DFT results

Q: What does LDA give for BaSrAl2Ga2O8 in P-3 (remark: doubtful: the cell and its end members may not have kept one structure)?
A: The excess enthalpy over a mechanical mixture of P3̄1m BaSrAl₄O₈ and P3̄1m BaSrGa₄O₈ is 0.265 meV per atom.